First-principles data

Crystal  Space group  Theory  Result
BaPtSe$_3$  Pnma  r2SCAN  cell volume 512.8 Å³; number of formula units Z 4
FeRuO4  P21/c  r2SCAN  cell volume (Z = 2) 124.2 Å³
ordered In$_{0.5}$Ga$_{0.5}$As$_{0.75}$Sb$_{0.25}$  Pmm2  PBEsol  cell volume 215.0 Å³; number of atoms in the cell 8
Ge$_4$Hf$_4$S$_3$Se  I4mm  HISS  cell volume 420.3 Å³; number of formula units Z 2
NbO$_6$Pb$_2$Sc  P4/mmm  PBE  cell volume 138.3 Å³; number of atoms in the cell 10
In$_4$LaSc  P6/mmm  LDA  cell volume (6 atoms) 143.6 Å³; volume per atom 23.93 Å³
Heusler Co$_2$FeIn  Fm$\bar{3}$m  r2SCAN  cell volume 209.7 Å³; number of formula units Z 4
GeMoSi  I4mm  PBEsol  cell volume 84.41 Å³; number of atoms in the cell 6; volume per atom 14.07 Å³